Computed values

| Compound | Symmetry | Case | Functional | Result |
|---|---|---|---|---|
| MgTe₀.₀₆₂₅Se₀.₉₃₇₅/Ga₀.₆₂₅In₀.₃₇₅As heterostructure, coherently strained to (110)-oriented InP | - | - | HSE06 with spin–orbit coupling | valence-band offset (first layer minus the second layer) -1.58 eV; computed E_g(first layer) 3.20 eV; computed E_g(second layer) 0.575 eV |
| BaLa2ZnS5 | I4/mcm | Al on Zn's site | r²SCAN with HSE06 band edges | (+/0) thermodynamic transition level above the valence band edge 2.32 eV; (+/0) thermodynamic transition level below the conduction band edge 0.02 eV |